{"formula": "Sc6GaP2S3", "sg": "C2/m", "xc": "r2SCAN meta-GGA", "resistivity–mean free path product along the worst axis [×10⁻¹⁶ Ω m²]": 29.9}
{"formula": "ordered Mg₀.₅Zn₀.₅Y₂O₄", "sg": "No. 216", "xc": "HSE06 hybrid DFT", "calculated E_gap [eV]": 4.80}
{"formula": "BaIn₈", "sg": "No. 139", "xc": "r2SCAN meta-GGA", "elastic stiffness C11 [GPa]": 58.5, "elastic stiffness C12 [GPa]": 18.4, "elastic stiffness C13 [GPa]": 28.2, "elastic stiffness C33 [GPa]": 44.3, "elastic stiffness C44 [GPa]": 12.3}
{"formula": "AlLaPt₄", "sg": "No. 65", "xc": "r2SCAN meta-GGA", "elastic stiffness C11 [GPa]": 239, "elastic stiffness C12 [GPa]": 118, "elastic stiffness C13 [GPa]": 136, "elastic stiffness C22 [GPa]": 259, "elastic stiffness C23 [GPa]": 125, "elastic stiffness C33 [GPa]": 311}
{"formula": "ordered AgAlTe₁.₅Se₀.₅", "sg": "No. 5", "case": "substitutional fluorine impurity at the selenium site", "xc": "r2SCAN+rVV10 with HSE06 band edges", "ZPL for capture of a valence-band hole (initial charge state 0) [eV]": 1.47, "Franck-Condon shift dFC for capture of a hole by a center of charge 0 [eV]": 1.10, "mean energy of the phonons coupled to hole capture by a centre of charge 0 [meV]": 15, "classical energy barrier for hole capture by multiphonon emission at charge 0 [eV]": 0.03}
{"formula": "GaTiV2O6", "sg": "R3", "xc": "HSE06 hybrid DFT", "calculated E_gap [eV]": 1.29}
{"formula": "Co₄Sb₁₂Sn", "sg": "No. 204", "xc": "r2SCAN meta-GGA", "Sb-site field-gradient asymmetry parameter": 0.69, "Sb quadrupolar coupling constant CQ (absolute value) [MHz]": 235, "maximum antimony nuclear quadrupole resonance (NQR) frequency [MHz]": 65.5}
{"formula": "P₁₀Zn₇", "sg": "No. 43", "xc": "r2SCAN meta-GGA", "remark": "signs depend on the cell's orientation", "r13^ion [pm/V]": -0.43, "r51^ion [pm/V]": 0.49, "r23^ion [pm/V]": 0.11, "r33^ion [pm/V]": 0.05, "r42^ion [pm/V]": -0.18}
{"formula": "CoMgO₁₂P₄", "sg": "No. 15", "case": "at 600 K", "xc": "r2SCAN+U", "50% quantile of the κL-weighted phonon frequency distribution for a 100 nm grain size [1/cm]": 76, "90% quantile of the κL-weighted phonon frequency distribution for a 100 nm grain size [1/cm]": 508}
{"formula": "AgAs₂Ni", "sg": "No. 164", "xc": "r2SCAN meta-GGA", "EFG Vzz (Ni) [×10²¹ V/m²]": -0.76, "Ni-site field-gradient asymmetry parameter": 0.00, "Ni quadrupolar coupling constant CQ (absolute value) [MHz]": 2.96, "maximum nickel nuclear quadrupole resonance (NQR) frequency [MHz]": 1.48, "EFG Vzz (Ag) [×10²¹ V/m²]": -6.78, "Ag-site field-gradient asymmetry parameter": 0.00}
{"formula": "Al₂O₈Si₂Sr", "sg": "No. 147", "xc": "r2SCAN meta-GGA", "wavenumber of the lowest-lying optical phonon at the Brillouin zone centre (negative if imaginary) [1/cm]": 109.6, "mean κ_lat (T = 300 K) [W/mK]": 7.064, "κ_lat ⊥ c at 300 K [W/mK]": 8.049, "phonon thermal conductivity along the c-axis at 300 K [W/mK]": 5.092, "mean phonon thermal conductivity κph at 300 K, excluding phonon-isotope scattering [W/mK]": 7.086}
{"formula": "IrSnV", "sg": "No. 216", "case": "temperature: 300, grain: 50", "xc": "Boltzmann equation in PET-MAD, on a structure that the potential relaxed and DFT didn't", "direction-averaged lattice thermal conductivity at 300 K from the phonon BTE with a machine-learning interatomic potential [W/mK]": 10.24, "largest principal value of the lattice thermal conductivity tensor at 300 K (machine learning interatomic potential, phonon BTE) [W/mK]": 10.24, "min. principal κL (300 K, BTE, MLIP) [W/mK]": 10.24, "ratio of maximum to minimum directional lattice thermal conductivity at 300 K from the Boltzmann transport equation with a machine learning interatomic potential": 1.00, "mean phonon thermal conductivity κph at 300 K for isotopically pure material (Boltzmann transport, machine-learned force field) [W/mK]": 10.35, "phonon ⟨Γ/ω⟩ at 300 K (MLIP, BTE) [%]": 0.96}